r2SCAN+rVV10 run on BiPtCa in F-43m finished: single-crystal elastic constant C11 = 128 GPa, single-crystal elastic constant C12 = 49.3 GPa, single-crystal elastic constant C44 = 24.0 GPa
r²SCAN run on La2O2S in P6_3/mmc finished: electron density-of-states effective mass = 1.7 m0, effective density of states in the conduction band at room temperature = 5.7e+19 cm⁻³, spacing of the two lowest CBs = 0.11 eV, effective mass of a hole (m*_h) = 1.8 m0, hole density-of-states effective mass = 3.1 m0, effective valence band density of states (300 K) = 1.4e+20 cm⁻³
r²SCAN run on Ho2S3 in Pnma (remark: 4f levels left out) finished: theoretical minimum direct energy gap = 0.91 eV [measured: Ho2S3 (monoclinic, P21/m): band gap = 2.58 eV]
r2SCAN+U run on VFeO4 in I-4 finished: formation enthalpy = -2.01 eV/atom [measured: VFeO4 (P-1): formation enthalpy = -277.72 kcal/mol (298 K)]
r²SCAN run on ZnBa2Ge2OS6 in P-42_1m finished: mean linear expansion coefficient α at 100 K = 6.8 10⁻⁶/K, mean linear expansion coefficient α at 200 K = 9.7 10⁻⁶/K, mean linear expansion coefficient α at room temperature = 10.6 10⁻⁶/K, mean linear expansion coefficient α at 400 K = 11.0 10⁻⁶/K, mean linear expansion coefficient α at 500 K = 11.2 10⁻⁶/K, mean linear expansion coefficient α at 700 K = 11.4 10⁻⁶/K
r2SCAN+rVV10 run on HgCdTe2 in P-4m2 finished: single-crystal elastic constant C11 = 65.3 GPa, single-crystal elastic constant C12 = 25.9 GPa, single-crystal elastic constant C13 = 37.8 GPa, single-crystal elastic constant C33 = 53.0 GPa, single-crystal elastic constant C44 = 19.6 GPa, single-crystal elastic constant C66 = 7.7 GPa
r²SCAN run on Cu2Ni3Lu in R3m finished: theoretical band-gap energy = 0.00 eV
r2SCAN+rVV10 with HSE06 band edges run on 1L-GeS/1L-SnS2 finished: electron barrier from SnS2 into GeS = 1.69 eV